r2SCAN+rVV10 shifted to the HSE06 gap predicts that C16H12O5 (space group P-1) has a calculated E_onset − E_g of 0.30 eV, an optical absorption edge at 10 μm⁻¹ (direct transitions only) of 2.82 eV, an α_dir(589 nm) of 0.00 per μm and a theoretical maximum power conversion efficiency of a 0.5 μm thick solar cell from direct absorption of 9.5 %.

r2SCAN+rVV10 shifted to the HSE06 gap gives RuBrCl3 (space group C2/m) a calculated E_onset − E_g of 0.15 eV, an optical absorption edge at 10 μm⁻¹ (direct transitions only) of 2.52 eV, an α_dir(589 nm) of 1.6 per μm and a theoretical maximum power conversion efficiency of a 0.5 μm thick solar cell from direct absorption of 18.4 %.

r2SCAN and r2SCAN+rVV10 gives tetragonal Ga2SiTe (space group I-42d) a highest LO frequency of the IR-active modes of 416 cm⁻¹.

r2SCAN predicts that tetragonal LaAgIn3 (space group I4mm) has an absorptive part of the interband relative permittivity at 3 eV of 17 and an absorptive part of the interband relative permittivity at 5 eV of 4.8.